DFT results

| Formula | Symmetry | Method | Result |
|---|---|---|---|
| BaInGeH | P3m1 | r2SCAN | unit-cell volume 95.79 Å³; number of formula units Z 1; volume per atom 23.95 Å³ |
| LaIr3Ni2 | P6/mmm | MS-PBEl | unit-cell volume (6 atoms) 95.86 Å³ |
| MgHf5 | P-62m | OFR2 | unit-cell volume (Z = 1) 129.1 Å³; volume per atom 21.52 Å³ |
| barium zirconate | I4/mcm | HSE06 | unit-cell volume (Z = 4) 294.6 Å³; volume per atom 14.73 Å³ |
| ScCo3B | Pm-3m | r2SCAN | unit-cell volume 56.05 Å³; number of formula units Z 1 |
| HgCd15Ge16N32 | P1 | r²SCANh | unit-cell volume 833.9 Å³; number of atoms in the cell 64 |
| YBiSbO4Br | I4/mmm | PBEsol | unit-cell volume 523.6 Å³; number of formula units Z 4 |
| Y4Rh7Ge6 | Im-3m | r2SCAN | unit-cell volume 583.8 Å³; number of atoms in the cell 34 |